Computed values

trigonal ZnMg2P2 (P3m1) by r2SCAN => strongest Raman line 279 cm-1, strongest Raman line percent of area 62, strongest Raman line efficiency 2400 ×10⁻⁹ per cm per sr, total Raman efficiency 3800 ×10⁻⁹ per cm per sr, mean electronic permittivity 9.30
monoclinic LaSbF8 (P21/m) by r2SCAN => strongest Raman line 636 cm-1, strongest Raman line percent of area 40, strongest Raman line efficiency 58 ×10⁻⁹ per cm per sr, total Raman efficiency 150 ×10⁻⁹ per cm per sr, mean electronic permittivity 2.19
rhombohedral GaBiO3 (R3c) by r2SCAN => strongest Raman line 152 cm-1, strongest Raman line percent of area 31, strongest Raman line efficiency 650 ×10⁻⁹ per cm per sr, total Raman efficiency 2100 ×10⁻⁹ per cm per sr, mean electronic permittivity 5.51
rhombohedral Al2Zn3SeS5 (R3) by r2SCAN => strongest Raman line 165 cm-1, strongest Raman line percent of area 24, strongest Raman line efficiency 170 ×10⁻⁹ per cm per sr, total Raman efficiency 730 ×10⁻⁹ per cm per sr, mean electronic permittivity 5.07
BiAlO3 (Pmc21) by r2SCAN => strongest Raman line 224 cm-1, strongest Raman line percent of area 22, strongest Raman line efficiency 290 ×10⁻⁹ per cm per sr, total Raman efficiency 1300 ×10⁻⁹ per cm per sr, mean electronic permittivity 5.07
monoclinic TeSeO4 (Cc) by r2SCAN => strongest Raman line 426 cm-1, strongest Raman line percent of area 29, strongest Raman line efficiency 500 ×10⁻⁹ per cm per sr, total Raman efficiency 1700 ×10⁻⁹ per cm per sr, mean electronic permittivity 4.34
tetragonal AgErTe2 (P-421m) by r2SCAN+rVV10 and r2SCAN => strongest Raman line 130 cm-1, strongest Raman line percent of area 45, strongest Raman line efficiency 2300 ×10⁻⁹ per cm per sr, total Raman efficiency 5000 ×10⁻⁹ per cm per sr, mean electronic permittivity 9.89
Tl3TaS4 (I-43m) by r2SCAN+rVV10 and r2SCAN => strongest Raman line 165 cm-1, strongest Raman line percent of area 82, strongest Raman line efficiency 5200 ×10⁻⁹ per cm per sr, total Raman efficiency 6300 ×10⁻⁹ per cm per sr, mean electronic permittivity 6.38